Computed values

We ran HSE06 on AsF3 in Pna21 and found that its theoretical Eg (direct) is 6.84 eV and its theoretical band gap in the presence of spin-orbit coupling is 6.70 eV.

We ran HSE06 on phase III potassium nitrate and found that its high-frequency relative permittivity is 2.14, its RI is 1.46, its linear birefringence is 0.197, its sub-gap reflectivity R is 0.035 and its optical polarizability is 4.96 Å³ per formula unit. As measured, KNO3 (Pnma) has a refractive index of 1.335 (at 589 nm, lower of two listed indices). As measured, KNO3 (orthorhombic nitre, Pnma) has a size of the birefringence of 0.17 (at 589 nm).